First-principles data

N1 O1 Zr3 (R-3) / SevenNet-l3i5 (machine-learned potential) / conventional cell volume (hexagonal axes) 430.4 Å³ / number of formula units Z 6
titanium dioxide (P6222) / PET-OMat-S (machine-learned potential) / conventional cell volume (Z = 3) 182.2 Å³
MnP-type IrSi (Pnma) / SevenNet-l3i5 (machine-learned potential) / conventional cell volume 114.6 Å³ / number of atoms in the cell 8
Ir1 Nb3 (Pm-3n) / DFT-r2SCAN / conventional cell volume (Z = 2) 136.5 Å³
B1 Gd1 S3 (P-1) / DFT-r2SCAN / conventional cell volume 424.2 Å³ / number of formula units Z 4
Fe2 I1 K1 O6 (R3) / r2SCAN+rVV10 / conventional cell volume (hexagonal axes) 381.0 Å³ / number of atoms in the cell 30
Ga3 In1 La4 Zn8 (Fmm2) / DFT-PBEsol / conventional cell volume 1295 Å³ / number of formula units Z 4
Ag1 Ba1 Ga1 (P-6m2) / r2SCAN+rVV10 / conventional cell volume (Z = 1) 85.32 Å³
Al1 In1 N3 Sc1 (P-3m1) / DFT-PBE / conventional cell volume (12 atoms) 132.0 Å³
F18 Hg3 K4 Sn3 (P-3) / r2SCAN+rVV10 / conventional cell volume 466.5 Å³ / number of atoms in the cell 28 / volume per atom 16.66 Å³
Cr2 Fe1 Mn1 P4 (Cc) / DFT-r2SCAN / conventional cell volume 400.0 Å³ / number of formula units Z 4 / volume per atom 12.50 Å³
Na2Si2O5 (P4/mmm) / DFT (LDA) / conventional cell volume 84.48 Å³ / number of formula units Z 1 / volume per atom 9.387 Å³
Al1 F6 Li2 Na1 (Pc) / r2SCAN+rVV10 / conventional cell volume (Z = 2) 191.6 Å³ / volume per atom 9.580 Å³
gallium antimonate (C2/m) / DFT-r2SCAN / conventional cell volume 298.7 Å³ / number of formula units Z 4 / volume per atom 12.45 Å³
Ca1 Co2 Sn2 (I4/mmm) / DFT-PBEsol / conventional cell volume 193.2 Å³ / number of atoms in the cell 10
InNbO4 (F-43m) / SevenNet-0 (machine-learned potential) / conventional cell volume (Z = 4) 735.3 Å³ / volume per atom 30.64 Å³
Au1 Ni2 Sn1 (Cmcm) / MACE-MPA-0 (machine-learned potential) / conventional cell volume (16 atoms) 237.4 Å³ / volume per atom 14.84 Å³
Zn5S2SeTe2 (C222) / DFT-PBE / conventional cell volume (40 atoms) 975.0 Å³ / volume per atom 24.37 Å³
Ag1 Au1 In2 S4 (I-4) / DFT-r2SCAN / conventional cell volume 390.0 Å³ / number of atoms in the cell 16
Ba3 O9 Sn1 Ti2 (Amm2) / rigid-ion Morse (force field) (remark: doubtful) / conventional cell volume (Z = 2) 397.3 Å³
CrOsO4 (P2/c) / DFT-r2SCAN / conventional cell volume 122.4 Å³ / number of atoms in the cell 12 / volume per atom 10.20 Å³
As1 Li2 P1 Sr1 (I4mm) / SCAN / conventional cell volume 195.2 Å³ / number of atoms in the cell 10 / volume per atom 19.52 Å³
Pt2CoGe (Fmmm) / DFT-r2SCAN / conventional cell volume (32 atoms) 451.2 Å³ / volume per atom 14.10 Å³
Ba1 Bi4 Li2 O12 (R-3) / r2SCAN+rVV10 / conventional cell volume (hexagonal axes) 838.5 Å³ / number of formula units Z 3